When HgBa2CoO4 (space group P4/mmm) is calculated with RPBE (remark: another spin order may be lower), the magnetic moment per formula unit is 1.94 μB.

We ran PBE on the nickel phosphide Ni4P (space group P-421c, #114) and found that its magnetic moment per formula unit is 0.00 μB.